First-principles data

When CdGe2Tm2 (#127) is calculated with r²SCAN with spin–orbit coupling (remark: The undoped crystal's own electrons and holes change the coefficient by 10 μV/K or more up to 10²¹ per cm³ at 300 K, up to 10²¹ at 600 K and up to 10²¹ at 900 K, and the second set's often at heavier doping and lower temperature too. Those values, of which some even have their sign reversed, hang on the overlap, and on giving electrons and holes the same relaxation time. r2SCAN can close a real gap. In the DFT code and without spin-orbit coupling, HSE06 gives these bands no gap), the intrinsic carrier concentration at 300 K is 1.3e+21 cm⁻³, the intrinsic carrier concentration at 600 K is 1.4e+21 cm⁻³ and the intrinsic carrier concentration at 900 K is 1.4e+21 cm⁻³.
We ran HSE06 with spin–orbit coupling on Ga2SrTe4 (#66) and found that its intrinsic carrier concentration at 600 K is 5.7e+15 cm⁻³ and its intrinsic carrier concentration at 900 K is 1.9e+17 cm⁻³.
We ran r²SCAN with spin–orbit coupling on AsBiCa4O (#107) and found that its intrinsic carrier concentration at 600 K is 8.4e+14 cm⁻³ and its intrinsic carrier concentration at 900 K is 5.4e+16 cm⁻³.
When As2P (#12) is calculated with r²SCAN with spin–orbit coupling (remark: The undoped crystal's own electrons and holes change the coefficient by 10 μV/K or more up to 10¹⁸ per cm³ at 900 K, and the second set's often at heavier doping and lower temperature too. Those values hang on the gap, and on giving electrons and holes the same relaxation time. r2SCAN usually makes a gap too narrow. HSE06 gives these bands a gap of 1.47 eV), the intrinsic carrier concentration at 600 K is 1.3e+15 cm⁻³ and the intrinsic carrier concentration at 900 K is 1.2e+17 cm⁻³.
When ErAgSn (P63mc) is calculated with DFT-HSE06, the intrinsic carrier concentration at 300 K is 4.3e+20 cm⁻³, the intrinsic carrier concentration at 600 K is 4.5e+20 cm⁻³ and the intrinsic carrier concentration at 900 K is 4.8e+20 cm⁻³.
We ran HSE06 with spin–orbit coupling on BiRhSe (#198) and found that its intrinsic carrier concentration at 300 K is 1.6e+15 cm⁻³, its intrinsic carrier concentration at 600 K is 8.6e+17 cm⁻³ and its intrinsic carrier concentration at 900 K is 9.7e+18 cm⁻³.
We ran r²SCAN with spin–orbit coupling on Bi2GeSe4 (#166) (remark: The undoped crystal's own electrons and holes change the coefficient by 10 μV/K or more up to 10¹⁹ per cm³ at 600 K and up to 10²⁰ at 900 K, and the second set's often at heavier doping and lower temperature too. Those values hang on the gap, and on giving electrons and holes the same relaxation time. r2SCAN usually makes a gap too narrow. HSE06 gives these bands a gap of 0.33 eV) and found that its intrinsic carrier concentration at 300 K is 4.3e+16 cm⁻³, its intrinsic carrier concentration at 600 K is 2e+18 cm⁻³ and its intrinsic carrier concentration at 900 K is 1.3e+19 cm⁻³.
We ran r²SCAN with spin–orbit coupling on trigonal Te (P3121) (remark: The undoped crystal's own electrons and holes change the coefficient by 10 μV/K or more up to 10¹⁸ per cm³ at 300 K, up to 10¹⁹ at 600 K and up to 10²⁰ at 900 K, and the second set's often at heavier doping and lower temperature too. Those values hang on the gap, and on giving electrons and holes the same relaxation time. r2SCAN usually makes a gap too narrow. HSE06 gives these bands a gap of 0.37 eV) and found that its intrinsic carrier concentration at 300 K is 1e+17 cm⁻³, its intrinsic carrier concentration at 600 K is 2.1e+18 cm⁻³ and its intrinsic carrier concentration at 900 K is 1.3e+19 cm⁻³.
When Tl3BSe3 (P21/m) is calculated with r²SCAN with spin–orbit coupling (remark: The undoped crystal's own electrons and holes change the coefficient by 10 μV/K or more up to 10¹⁸ per cm³ at 900 K, and the second set's often at heavier doping and lower temperature too. Those values hang on the gap, and on giving electrons and holes the same relaxation time. r2SCAN usually makes a gap too narrow. HSE06 gives these bands a gap of 1.10 eV), the intrinsic carrier concentration at 600 K is 8.6e+15 cm⁻³ and the intrinsic carrier concentration at 900 K is 3.6e+17 cm⁻³.
We ran HSE06 with spin–orbit coupling on Ag2CdSiSe3S (Cm) and found that its intrinsic carrier concentration at 900 K is 3.1e+15 cm⁻³.
We ran HSE06 with spin–orbit coupling on beta-As2Te3 (R-3m) and found that its intrinsic carrier concentration at 300 K is 6.1e+15 cm⁻³, its intrinsic carrier concentration at 600 K is 9.9e+17 cm⁻³ and its intrinsic carrier concentration at 900 K is 8.5e+18 cm⁻³.